First-principles data

InCsSe (Cmcm, orthorhombic) | DFT (PBEsol) | volume of the conventional unit cell: 437.9 Å³ | number of formula units Z: 4
ordered HgGeSe0.5S0.5 (Pmm2, orthorhombic) | DFT (PBEsol) | volume of the conventional unit cell: 142.9 Å³ | number of atoms in the cell: 6 | volume per atom: 23.81 Å³